Calculated properties

compound  space group  system  functional  remark  VBM depth below vacuum [eV]  experiment
zinc-blende AlAs  F-43m  (110) surface, 10.1 Å film  HSE  -  5.81  AlAs (F-43m): surface ionisation energy = 6 eV
Si (elemental silicon)  C2/m, #12  (0 0 1) facet, 17.4-Å-thick slab passivated with hydrogen  GGA-PBEsol  -  4.73  -
PbF2 (plumbous fluoride)  P41212, #92  (0 0 1) facet, 10.0 Å thick film  optB86b-vdW  -  6.53  -
ordered In0.5Ga0.5S0.5Se0.5  -  freestanding sheet, parallel-stacked bilayer, S on top of Se  DFT-LDA  doubtful  5.57  -